Simulation summary

* Hf2Ta4C5 (space group P3112), dilute Cu solute: r2SCAN heat of solution of Cu 3.67 eV, heat of solution of Cu at saturation 3.67 eV, change of volume by one atom of Cu -3.2 Å³, excess of the heat at saturation over that from the element 0.00 eV